## GdIrSiH₂ (P6₃/mmc), element: H
a learned potential, harmonic, at constant volume, on a structure that the potential relaxed and DFT didn't results
harmonic vibrational heat capacity at T = 298 K using a machine-learning force field (MLFF): 79.0 J/(mol K)

## ZrTi3Ni12 (P-3m1)
a learned potential, harmonic, at constant volume, on a structure that the potential relaxed and DFT didn't results
harmonic vibrational heat capacity at T = 298 K using a machine-learning force field (MLFF): 366 J/(mol K)

## Sc₂Zr₅Ir₃ (P4/mbm), element: Sc
a learned potential, harmonic, at constant volume, on a structure that the potential relaxed and DFT didn't results
harmonic vibrational heat capacity at T = 298 K using a machine-learning force field (MLFF): 239 J/(mol K)

## Na₃VO₄ (Pnma)
a learned potential, harmonic, at constant volume, on a structure that the potential relaxed and DFT didn't results
harmonic vibrational heat capacity at T = 298 K using a machine-learning force field (MLFF): 156.8 J/(mol K)
expt.: Na3VO4 (phase not stated): heat capacity = 164.85 J/(mol K) (298 K)

## CaCo₄O₅ (Pbcn)
a learned potential, harmonic, at constant volume, on a structure that the potential relaxed and DFT didn't results
harmonic vibrational heat capacity at T = 298 K using a machine-learning force field (MLFF): 200 J/(mol K)

## Te6O11Cl2 (P21)
a learned potential, harmonic, at constant volume, on a structure that the potential relaxed and DFT didn't results
harmonic vibrational heat capacity at T = 298 K using a machine-learning force field (MLFF): 380 J/(mol K)

## Li2GeWO6 (R3)
a learned potential, harmonic, at constant volume, on a structure that the potential relaxed and DFT didn't results
harmonic vibrational heat capacity at T = 298 K using a machine-learning force field (MLFF): 179 J/(mol K)

## LaIBr₂ (P2₁/m)
a learned potential, harmonic, at constant volume, on a structure that the potential relaxed and DFT didn't results
harmonic vibrational heat capacity at T = 298 K using a machine-learning force field (MLFF): 97.6 J/(mol K)

## TaMoRuSb (P4/nmm), element: Sb
a learned potential, harmonic, at constant volume, on a structure that the potential relaxed and DFT didn't results
harmonic vibrational heat capacity at T = 298 K using a machine-learning force field (MLFF): 94.8 J/(mol K)

## Ni7O8 (Fm-3m)
a learned potential, harmonic, at constant volume, on a structure that the potential relaxed and DFT didn't results
harmonic vibrational heat capacity at T = 298 K using a machine-learning force field (MLFF): 292 J/(mol K)

## BaPbCl₄ (Pmc2₁)
a learned potential, harmonic, at constant volume, on a structure that the potential relaxed and DFT didn't results
harmonic vibrational heat capacity at T = 298 K using a machine-learning force field (MLFF): 144.6 J/(mol K)

## CsBi₅S₈ (C2/m)
a learned potential, harmonic, at constant volume, on a structure that the potential relaxed and DFT didn't results
harmonic vibrational heat capacity at T = 298 K using a machine-learning force field (MLFF): 333 J/(mol K)

## Sc3FeC4 (Immm)
a learned potential, harmonic, at constant volume, on a structure that the potential relaxed and DFT didn't results
harmonic vibrational heat capacity at T = 298 K using a machine-learning force field (MLFF): 140.8 J/(mol K)

## Ti₃N₄ (C2/m)
a learned potential, harmonic, at constant volume, on a structure that the potential relaxed and DFT didn't results
harmonic vibrational heat capacity at T = 298 K using a machine-learning force field (MLFF): 122.5 J/(mol K)

## LiBF₄ (Pna2₁)
a learned potential, harmonic, at constant volume, on a structure that the potential relaxed and DFT didn't results
harmonic vibrational heat capacity at T = 298 K using a machine-learning force field (MLFF): 102.0 J/(mol K)

## KCuAlF₆ (P4mm)
a learned potential, harmonic, at constant volume, on a structure that the potential relaxed and DFT didn't results
harmonic vibrational heat capacity at T = 298 K using a machine-learning force field (MLFF): 183.6 J/(mol K)

## LiYPt₂As₂ (P6₃/mmc), at: M
a learned potential, harmonic, at constant volume, on a structure that the potential relaxed and DFT didn't results
harmonic vibrational heat capacity at T = 298 K using a machine-learning force field (MLFF): 139.8 J/(mol K)

## MoTeO6 (R-3)
a learned potential, harmonic, at constant volume, on a structure that the potential relaxed and DFT didn't results
harmonic vibrational heat capacity at T = 298 K using a machine-learning force field (MLFF): 144.0 J/(mol K)

## Au₂HfCl₄F₂ (Fmmm)
a learned potential, harmonic, at constant volume, on a structure that the potential relaxed and DFT didn't results
harmonic vibrational heat capacity at T = 298 K using a machine-learning force field (MLFF): 204.3 J/(mol K)

## Y₂Ge₂O₇ (P4₁2₁2)
a learned potential, harmonic, at constant volume, on a structure that the potential relaxed and DFT didn't results
harmonic vibrational heat capacity at T = 298 K using a machine-learning force field (MLFF): 201 J/(mol K)

## Li2WO4 (C2/c)
a learned potential, harmonic, at constant volume, on a structure that the potential relaxed and DFT didn't results
harmonic vibrational heat capacity at T = 298 K using a machine-learning force field (MLFF): 126.7 J/(mol K)

## KLa2CuTeS3 (Cmcm), element: Cu
a learned potential, harmonic, at constant volume, on a structure that the potential relaxed and DFT didn't results
harmonic vibrational heat capacity at T = 298 K using a machine-learning force field (MLFF): 189.6 J/(mol K)

## thiogallate-type CdAl₂S₄
a learned potential, harmonic, at constant volume, on a structure that the potential relaxed and DFT didn't results
harmonic vibrational heat capacity at T = 298 K using a machine-learning force field (MLFF): 149.1 J/(mol K)

## Gd2BeO4 (P21/c)
a learned potential, harmonic, at constant volume, on a structure that the potential relaxed and DFT didn't results
harmonic vibrational heat capacity at T = 298 K using a machine-learning force field (MLFF): 129.5 J/(mol K)